| crystal | space group | method | remark | result |
|---|---|---|---|---|
| TaNbC | P31m | PBEsol+DMFT | - | γ 2.301 mJ/(mol K²) |
| antifluorite dirhodium phosphide (Rh2P) | - | r²SCAN | - | specific heat c at room temperature 0.290 J/(g K); electronic contribution to the heat capacity 0.6 J/(mol K) |
| amorphous Hf31Nb25W23Zr21 oxide | - | r2SCAN+rVV10 | a learned potential made the glass; the cells have voids | vibrational entropy at room temperature 2.42 k_B per atom; zero-point energy per atom 71.2 meV/atom |
| Ti2CuZn | Cmmm | PBEsol+DMFT | - | γ 23.016 mJ/(mol K²) |